Calculated properties

## InCu [P63/mmc], at 5 GPa
AM05 results
volume: 17 Å³/atom

## InGa5P5Sb [P3m1]
HSE06 results
computed band gap: 0.4 eV

## amorphous (Ta2O5)0.587(SiO2)0.413
r²SCAN+rVV10 results
remark: a learned potential made the glass
Cahill-Pohl minimum thermal conductivity at 300 K: 0.71 W/(m K)
Cahill-Pohl minimum thermal conductivity at high temperature: 0.76 W/(m K)
longitudinal speed of sound: 3.83 km/s
transverse speed of sound: 2.24 km/s

## C14H13AgBF4N5 [P-1]
r²SCAN+rVV10 results
electrons per atom (filled shells, N 2p): 3.4
band centre from the valence band top (filled shells, N 2p): -4.23 eV
electrons per atom (filled shells, H 1s): 0.7
band centre from the valence band top (filled shells, H 1s): -6.08 eV
electrons per atom (filled shells, F 2p): 5.6
band centre from the valence band top (filled shells, F 2p): -4.24 eV

## Cu2GeO3 [C2221]
HSE06 results
net moment: 0.0 μB/atom

## LaInGeN2O2 [P3m1]
rSCAN results
remark: doubtful: it includes the strain energy of another functional's geometry
energy of formation: -1.1 eV/atom

## BeCdSnO4 [I-4]
PBEsol results
hole mass (harmonic mean over directions): 2.103 m_e
shear modulus (Hill average): 33.82 GPa
Young's modulus (Hill average): 89.96 GPa
elastic constant C11: 163.8 GPa
elastic constant C12: 88.61 GPa

## amorphous Al62Si30Ba8 oxynitride with 34% N
r²SCAN+rVV10 results
remark: a learned potential made the glass
harmonic heat capacity (100 K): 0.206 J/(g K)
harmonic heat capacity (150 K): 0.344 J/(g K)
harmonic heat capacity (200 K): 0.466 J/(g K)
harmonic heat capacity (250 K): 0.569 J/(g K)
harmonic heat capacity (300 K): 0.652 J/(g K)
harmonic heat capacity (400 K): 0.772 J/(g K)

## CsNaHgTe2 [I-4m2]
r²SCAN+rVV10 results
mean Bader charge (Cs): 0.78 e
mean Bader charge (Na): 0.82 e
mean Bader charge (Hg): 0.04 e
mean Bader charge (Te): -0.82 e

## bcc Nb (110) on a hexagonal WS2 (0001) substrate
r²SCAN+rVV10 results
shortest distance across: 2.49 Å
interface dipole: 0.18 eV

## In2HfO5, (001)-oriented film, about 11 Å thick (on the ordered crystal's own axes), with Sc for the outermost In
vdW-DF results
electron affinity: 2.3 eV

## amorphous Ge48S52
r²SCAN with HSE06's shift results
remark: a learned potential made the glass
refractive index at 1550 nm: 3.034

## MgInIO6 [P321]
HSE06 results
computed band gap: 3.6 eV

## GdFeGeO5 [Pbam]
r²SCAN+U results
volume: 11 Å³/atom

## Zr8C3O2 [C2/m]
phonons alone in r²SCAN, at 300 K results
mean free path of electrons at 300 K in r2SCAN: 2.8 nm

## EuTh4As5 [C2/m], Mössbauer hyperfine parameters of 151Eu
r²SCAN+rVV10 results
isomer shift against EuF3 (Eu): -8.8 mm/s
quadrupole coupling (Eu): -0.60 mm/s
field gradient Vzz (Eu): -0.48 ×10²¹ V/m²
field gradient's asymmetry (Eu): 0.07

## Y2P2Se6 [P-1], no spin
r²SCAN+rVV10 results
computed least direct gap: 1.31 eV

## NiRhIr2 [C2/m]
r2SCAN results
plasma frequency: 6.63 eV
rms Fermi velocity: 4.80 ×10⁵ m/s
resistivity times mean free path: 6.04 ×10⁻¹⁶ Ω m²
lowest plasma frequency: 5.12 eV
highest plasma frequency: 7.54 eV
resistivity times mean free path along best axis: 4.91 ×10⁻¹⁶ Ω m²

## SrCaCu3 [Cmcm]
r2SCAN results
resistivity times mean free path along worst axis: 20.8 ×10⁻¹⁶ Ω m²

## Fe3Rh4Ge [P4/mmm]
r2SCAN results
remark: metallic, and in good metals electrons carry most of the heat
bulk over shear modulus: 2.53
longitudinal sound speed: 5.74 km/s
transverse sound speed: 2.92 km/s
mean sound speed: 3.27 km/s
Debye temperature: 411 K
minimum lattice thermal conductivity: 1.1 W/(m K)

## BaGeMoO6 [P312]
r2SCAN results
shear modulus: 38.2 GPa
Young's modulus: 102 GPa
Poisson ratio: 0.33
density: 5.12 g/cm³
hydrostatic bulk modulus: 92.6 GPa
universal anisotropy index: 2.2

## h-WO3 [P63/mcm]
r2SCAN results
computed widest gap near the Fermi level: 1.530 eV
computed gap between filled and empty levels: 1.530 eV
measured: WO3 (P21/c): band gap 2.8 eV (n-type)

## C6H4Ag2N8 [Pna21]
r²SCAN+rVV10 results
computed band gap: 1.9 eV

## Sc2AgAl [Cmcm], on the lattice of Sc2AgZn
HISS results
computed band gap: 0.0 eV